First-principles data

Within r2SCAN+U+rVV10, Tl2PbCrCl6 [P-1] is found to have a theoretical energy band gap of 1.34 eV.
Within r2SCAN+U, monoclinic Gd2MoO6 (remark: without LO-TO splitting) is found to have a maximum zone-center phonon frequency (no LO-TO splitting) of 867 cm⁻¹.
LaAg2SnSi [I4mm, tetragonal] was studied in r²SCAN, where its optical absorption per unit volume of a small spherical particle in water between 400 and 700 nm equals 15 μm²/μm³ and its optical absorption per unit volume of a small spherical particle in water between 700 and 1350 nm equals 6.9 μm²/μm³.
Within r²SCAN, PtSnTe [P2_13, cubic] is found to have an electronic dielectric constant of 28.8, an ionic dielectric constant of 8.10, a refractive index n of 5.37, an optical birefringence of 0.000, a reflectivity below the band gap of 0.471 and an electronic polarizability of 15.1 Å³ per formula unit.